PBEsol on HSE06 bands+SOC predicts that holes in zinc-blende GaAs [F-43m] has a density of states mass of all valleys at 300 K of 0.61 m_e, an effective density of states at 300 K of 1.2 ×10¹⁹ per cm³, a modelled Seebeck coefficient at 1e18 per cm3 at 300 K of 380 μV/K, a modelled highest power factor at 300 K of 25 μW/(cm K²), an electronic permittivity of 11.3 and a static permittivity of 13.3.